Calculated properties

| compound | space group | functional | remark | net magnetic moment [μB per formula unit] |
|---|---|---|---|---|
| AlTeI | P2₁/c, no. 14 | optB86b-vdW | - | 0.00 |
| V₃GaB₄ | P6̄m2, no. 187 | GGA-PBE | - | 0.00 |
| La₂InSe₄Cl | C2/m, no. 12 | r2SCAN+rVV10 | - | 0.00 |
| BaPtS₆ | R3̄, no. 148 | r²SCAN | - | 0.00 |
| Tb₂O₂Se | P3̄m1, no. 164 | r²SCAN | 4f moments left out | 0.00 |
| Ti₃NbAs₅ | P6̄2m, no. 189 | r2SCAN+rVV10 | - | 0.00 |
| ReSb₅O₁₂(SO₄)₄ | P1̄, no. 2 | r²SCAN | - | 0.00 |
| PbSnTe₂ | P4/mmm, no. 123 | r2SCAN+rVV10 | - | 0.00 |
| CuCdAlTe₃ | I4̄2d, no. 122 | r²SCAN | - | 0.00 |
| Mn13Cr3O32 | C2/m | r2SCAN+U | - | 45.00 |
| Bi2Mn2O3S2 | I-4m2 | r2SCAN+rVV10 | - | 0.00 |
| TiSb₂ | I4/mcm, no. 140 | r2SCAN+rVV10 | - | 0.00 |
| CoAlCr4S8 | F-43m | r²SCAN | - | 0.00 |
| Ac₄CdP₄Te | P3m1, no. 156 | r²SCAN | - | 0.00 |
| Ba₂GdTaO₆ | C2/m, no. 12 | r²SCAN | - | 7.0 |
| Fe₇Ni | Im3̄m, no. 229 | r²SCAN | - | 19.64 |